DFT results

We ran r²SCAN on rhombohedral Ta2Zn3N3 [R-3m, rhombohedral] and found that its total magnetic moment is 0.44 μB/formula unit.
When orthorhombic PbTlBr2Cl [Cmcm, orthorhombic] is calculated with r²SCAN+rVV10, the total magnetic moment is 0.00 μB/formula unit.
When PrAu4Bi [F-43m] is calculated with r²SCAN (remark: 4f moments left out), the total magnetic moment is 0.00 μB/formula unit.
We ran r²SCAN on orthorhombic AlInTi4N2 [Pmmn, orthorhombic] and found that its total magnetic moment is 0.00 μB/formula unit.